{"formula": "orthorhombic In2PdCa(010) surface", "sg": "Cmcm, orthorhombic", "case": "terminated by Ca over 2 In", "xc": "r²SCAN", "outward relaxation of surface Ca atoms relative to the slab center [Å]": -0.19}
{"formula": "monoclinic ZnTlLiBr4", "sg": "P2_1/m, monoclinic", "xc": "r²SCAN shifted to the HSE06 gap+SOC", "n (E ∥ b, λ = 589 nm)": 1.97, "principal refractive index at 589 nm (5° from a)": 2.01, "principal refractive index at 589 nm (axis nearly normal to the ab plane)": 2.06}
{"formula": "quadruple perovskite Mn4Cu3SmO12", "sg": "Im-3, cubic", "xc": "r²SCAN+U", "reflectance trough wavelength [nm]": 580, "R_min at the reflectivity dip [%]": 21}
{"formula": "SrCu4Zn9", "sg": "I4/mcm", "xc": "r²SCAN", "Sr 4d projected DOS at the Fermi level (states/eV per Sr atom)": 0.83, "Cu 3d projected DOS at the Fermi level (states/eV per Cu atom)": 0.099, "Zn 3d projected DOS at the Fermi level (states/eV per Zn atom)": 0.008}